DFT results

C<sub>13</sub>H<sub>12</sub>N<sub>4</sub>O<sub>2</sub> in P-1, no. 2 | r2SCAN+rVV10 | C 2p electron count per atom (filled states) 2.6 | centre of gravity of the occupied C 2p states with respect to the top of the valence band -5.80 eV | H 1s electron count per atom (filled states) 0.6 | centre of gravity of the occupied H 1s states with respect to the top of the valence band -7.16 eV | O 2p electron count per atom (filled states) 4.7 | centre of gravity of the occupied O 2p states with respect to the top of the valence band -5.11 eV
C<sub>11</sub>H<sub>7</sub>ClN<sub>4</sub>O in P-1, no. 2 | r2SCAN+rVV10 | C 2p electron count per atom (filled states) 2.5 | centre of gravity of the occupied C 2p states with respect to the top of the valence band -5.76 eV | H 1s electron count per atom (filled states) 0.6 | centre of gravity of the occupied H 1s states with respect to the top of the valence band -6.08 eV | O 2p electron count per atom (filled states) 4.6 | centre of gravity of the occupied O 2p states with respect to the top of the valence band -3.65 eV
H<sub>6</sub>IrLi<sub>3</sub> in Pnma, no. 62 | DFT (r2SCAN) | Ir 5d electron count per atom (filled states) 8.2 | centre of gravity of the occupied Ir 5d states with respect to the top of the valence band -1.25 eV | H 1s electron count per atom (filled states) 1.3 | centre of gravity of the occupied H 1s states with respect to the top of the valence band -2.58 eV
Gd5Mo2O12 in P1 | r2SCAN+U | O 2p electron count per atom (filled states) 4.9 | centre of gravity of the occupied O 2p states with respect to the top of the valence band -3.43 eV
C<sub>6</sub>H<sub>17</sub>GeN<sub>3</sub>S<sub>3</sub> in P-1, no. 2 | r2SCAN+rVV10 | N 2p electron count per atom (filled states) 3.5 | centre of gravity of the occupied N 2p states with respect to the top of the valence band -6.93 eV | H 1s electron count per atom (filled states) 0.6 | centre of gravity of the occupied H 1s states with respect to the top of the valence band -6.27 eV | Ge 4s electron count per atom (filled states) 1.2 | centre of gravity of the occupied Ge 4s states with respect to the top of the valence band -9.53 eV
NbV<sub>8</sub>Zr<sub>3</sub> in R3m, no. 160 | DFT (r2SCAN) | Zr 4d electron count per atom (filled states) 3.2 | band center ε_4d − E<sub>F</sub> of occupied Zr states -1.25 eV | Nb 4d electron count per atom (filled states) 4.3 | band center ε_4d − E<sub>F</sub> of occupied Nb states -1.33 eV | V 3d electron count per atom (filled states) 3.9 | band center ε_3d − E<sub>F</sub> of occupied V states -1.13 eV
Sr5Cu2In in I4/mcm | DFT (r2SCAN) | Cu 3d electron count per atom (filled states) 9.9 | band center ε_3d − E<sub>F</sub> of occupied Cu states -2.89 eV | In 5s electron count per atom (filled states) 1.7 | band center ε_5s − E<sub>F</sub> of occupied In states -5.18 eV | In 5p electron count per atom (filled states) 3.6 | band center ε_5p − E<sub>F</sub> of occupied In states -1.03 eV
InS<sub>6</sub>Sc<sub>3</sub> in R3, no. 146 | DFT (r2SCAN) | Sc 3d electron count per atom (filled states) 1.5 | In 5s electron count per atom (filled states) 0.9 | centre of gravity of the occupied In 5s states with respect to the top of the valence band -6.23 eV | In 5p electron count per atom (filled states) 1.5 | S 3p electron count per atom (filled states) 4.8 | centre of gravity of the occupied S 3p states with respect to the top of the valence band -2.00 eV
Ge<sub>4</sub>MnNiY<sub>2</sub> in Amm2, no. 38 | DFT (r2SCAN) | Y 4d electron count per atom (filled states) 2.1 | band center ε_4d − E<sub>F</sub> of occupied Y states -2.78 eV | Mn 3d electron count per atom (filled states) 5.7 | band center ε_3d − E<sub>F</sub> of occupied Mn states -2.95 eV | Ni 3d electron count per atom (filled states) 8.9 | band center ε_3d − E<sub>F</sub> of occupied Ni states -2.42 eV
C5H7N3O2S in P21/c | r2SCAN+rVV10 | C 2p electron count per atom (filled states) 2.4 | centre of gravity of the occupied C 2p states with respect to the top of the valence band -6.09 eV | H 1s electron count per atom (filled states) 0.6 | centre of gravity of the occupied H 1s states with respect to the top of the valence band -6.38 eV | O 2p electron count per atom (filled states) 4.7 | centre of gravity of the occupied O 2p states with respect to the top of the valence band -4.50 eV
Cr<sub>2</sub>GeNi<sub>9</sub> in P4/mmm, no. 123 | DFT (r2SCAN) | Ge 4p electron count per atom (filled states) 3.1 | band center ε_4p − E<sub>F</sub> of occupied Ge states -4.99 eV
Au<sub>3</sub>EuIn<sub>3</sub> in Pmmn, no. 59 | DFT (r2SCAN) | Eu 5d electron count per atom (filled states) 1.5 | band center ε_5d − E<sub>F</sub> of occupied Eu states -3.21 eV | Eu 4f electron count per atom (filled states) 6.9 | band center ε_4f − E<sub>F</sub> of occupied Eu states -0.37 eV | Au 5d electron count per atom (filled states) 9.6 | band center ε_5d − E<sub>F</sub> of occupied Au states -4.92 eV